Computed values

crystal; space group; theory; result
Rh4 Sc2 Sn1 Zn1; R-3m, #166; r²SCAN; "energy above hull 0.0 meV/atom; cohesive energy 5.24 eV/atom; states at Fermi level 0.15 per eV per atom; unenhanced Sommerfeld coefficient 2.72 mJ/(mol K²); density 9.16 g/cm³; formation energy with spin-orbit coupling -0.912 eV/atom"
C2 Ge1 Sn1 Ti4; P-6m2, #187; r²SCAN; "energy above hull 11 meV/atom; cohesive energy 5.98 eV/atom; states at Fermi level 0.40 per eV per atom; unenhanced Sommerfeld coefficient 7.52 mJ/(mol K²); density 6.00 g/cm³; formation energy with spin-orbit coupling -0.839 eV/atom"
SrMnIrGe2; I-4m2; r²SCAN; "energy above hull 26 meV/atom; cohesive energy 4.58 eV/atom; states at Fermi level 0.36 per eV per atom; unenhanced Sommerfeld coefficient 4.20 mJ/(mol K²); density 8.31 g/cm³; formation energy with spin-orbit coupling -0.591 eV/atom"
GdY15O24; C2; r²SCAN; "isochoric heat capacity (50 K) 96 J/(mol K); isochoric heat capacity (100 K) 316 J/(mol K); isochoric heat capacity (200 K) 652 J/(mol K); isochoric heat capacity (298 K) 808 J/(mol K); isochoric heat capacity (600 K) 944 J/(mol K); isochoric heat capacity (1000 K) 976 J/(mol K)"
CoRuZnGa; I-4m2; r²SCAN; "energy above hull 111 meV/atom; cohesive energy 3.95 eV/atom; states at Fermi level 0.40 per eV per atom; unenhanced Sommerfeld coefficient 3.80 mJ/(mol K²); density 9.44 g/cm³"
Se4 Si1 V4; Pbam, #55; r2SCAN+rVV10; "energy above hull 144 meV/atom; cohesive energy 4.75 eV/atom; states at Fermi level 0.10 per eV per atom; unenhanced Sommerfeld coefficient 2.16 mJ/(mol K²); density 5.12 g/cm³"
Co(H2PO4)2·2H2O; P21/c, #14; r2SCAN+U+rVV10; "isochoric heat capacity (50 K) 44 J/(mol K); isochoric heat capacity (100 K) 103 J/(mol K); isochoric heat capacity (200 K) 191 J/(mol K); isochoric heat capacity (298 K) 256 J/(mol K); isochoric heat capacity (600 K) 370 J/(mol K); isochoric heat capacity (1000 K) 435 J/(mol K)"
B2 Cr3; P4/mbm, #127; r²SCAN; "isochoric heat capacity (50 K) 4.0 J/(mol K); isochoric heat capacity (100 K) 27.0 J/(mol K); isochoric heat capacity (200 K) 68.0 J/(mol K); isochoric heat capacity (298 K) 90.5 J/(mol K); isochoric heat capacity (600 K) 114.0 J/(mol K); isochoric heat capacity (1000 K) 120.5 J/(mol K)"
Ba1 Na1 P1; P-62m, #189; r2SCAN+rVV10; "isochoric heat capacity (50 K) 26.7 J/(mol K); isochoric heat capacity (100 K) 52.8 J/(mol K); isochoric heat capacity (200 K) 68.1 J/(mol K); isochoric heat capacity (298 K) 71.7 J/(mol K); isochoric heat capacity (600 K) 74.1 J/(mol K); isochoric heat capacity (1000 K) 74.4 J/(mol K)"
CoPd2Cu; P4/mmm; r²SCAN; "energy above hull 44 meV/atom; cohesive energy 4.23 eV/atom; states at Fermi level 0.79 per eV per atom; unenhanced Sommerfeld coefficient 7.48 mJ/(mol K²); density 10.54 g/cm³"
Mg1 Mn1 S4 V1; Imm2, #44; r²SCAN; "vibrational entropy (50 K) 11.9 J/(mol K); vibrational entropy (100 K) 49.0 J/(mol K); vibrational entropy (200 K) 126.7 J/(mol K); vibrational entropy (298 K) 186.2 J/(mol K); vibrational entropy (600 K) 301.0 J/(mol K); vibrational entropy (1000 K) 389.2 J/(mol K)"
Ag2 Hg1 S3 Se1 Sn1; Cm, #8; r2SCAN+rVV10; "vibrational entropy (50 K) 85.6 J/(mol K); vibrational entropy (100 K) 160.8 J/(mol K); vibrational entropy (200 K) 269.6 J/(mol K); vibrational entropy (298 K) 342.4 J/(mol K); vibrational entropy (600 K) 476.8 J/(mol K); vibrational entropy (1000 K) 577.6 J/(mol K)"